| Compound | Symmetry | Functional | Result |
|---|---|---|---|
| rubidium gallium phosphide (Rb6GaP2) | Ibam | r2SCAN | cell volume V 1920 Å³; number of atoms in the cell 36; volume per atom 53.32 Å³ |
| europium osmium aluminum silicide (EuOs4Al2Si2) | I4/mmm | r2SCAN | unit cell volume 281.2 Å³; number of formula units Z 2 |
| Al2BP3 | P3m1 | LDA | unit cell volume (6 atoms) 102.7 Å³ |
| magnesium hafnium oxide (Mg2HfO4) | C2/m | PET-OMAD-S (machine-learned potential) | cell volume (Z = 2) 177.8 Å³ |
| iridium germanide (Ir2Ge3) | R-3c | r2SCAN | cell volume (hexagonal axes) 540.3 Å³; number of formula units Z 6 |
| hafnium tantalum tungsten oxide (HfTa2WO10) | P4mm | HSE06 | unit cell volume 202.1 Å³; number of formula units Z 1 |
| magnesium mercury telluride (MgHg6Te7) | R3m | HISS | unit cell volume (hexagonal axes) 1445 Å³; number of formula units Z 3 |
| sodium iron oxide (NaFeO2) | Fd-3m | r2SCAN | cell volume V 663.7 Å³; number of atoms in the cell 64; volume per atom 10.37 Å³ |
| Fe6PdPt3 | P21/m | r2SCAN | cell volume V 272.8 Å³; number of atoms in the cell 20; volume per atom 13.64 Å³ |
| gallium arsenide (GaAs) | - | MACE-MPA-0 (machine-learned potential) | unit cell volume (8 atoms) 189.0 Å³ |
| Ba4O7 | C2/m | HSE06 | unit cell volume (44 atoms) 783.6 Å³; volume per atom 17.81 Å³ |
| Ga2PAs | Pmc2_1 | MACE-MPA-0 (machine-learned potential) | cell volume 178.5 Å³; number of formula units Z 2; volume per atom 22.32 Å³ |
| intermetallic AuAl | P6/mmm | EAM (force field) | volume of the unit cell 122.9 Å³; number of formula units Z 3 |
| HfRu2IrO8 | P2/m | PBEsol | volume of the conventional unit cell (Z = 1) 130.9 Å³; volume per atom 10.91 Å³ |
| lanthanum iron gallium carbide (La2FeGaC) | P4/mmm | r2SCAN+rVV10 | volume of the unit cell 107.3 Å³; number of atoms in the cell 5; volume per atom 21.45 Å³ |
| thallium lutetium magnesium sulfide (TlLuMg3S5) | R3m | r2SCAN+rVV10 | volume of the conventional unit cell (hexagonal axes) 703.5 Å³; number of atoms in the cell 30 |
| AlSc2Y2PN4 | Imm2 | PET-OMat-S (machine-learned potential) | unit cell volume 295.9 Å³; number of atoms in the cell 20 |
| Li3AgCl3Br | I4mm | PBE | unit cell volume 327.0 Å³; number of formula units Z 2 |
| rock salt BaS | - | PBE+D3(BJ) | unit cell volume (8 atoms) 259.3 Å³ |
| intermetallic MgAl | R-3m | SCAN | volume of the conventional unit cell (hexagonal axes, Z = 3) 115.9 Å³ |
| intermetallic CaPdHg2 | Fm-3m | r2SCAN | cell volume 340.0 Å³; number of formula units Z 4; volume per atom 21.25 Å³ |
| titanium oxide (TiO2) | P6_222 | PBEsol | volume of the unit cell 176.7 Å³; number of formula units Z 3 |
| Al3NPAs | P3m1 | SevenNet-l3i5 (machine-learned potential) | unit-cell volume 215.3 Å³; number of atoms in the cell 12 |
| CaLa2Au | R-3m | PBEsol | unit cell volume (hexagonal axes, 12 atoms) 413.1 Å³ |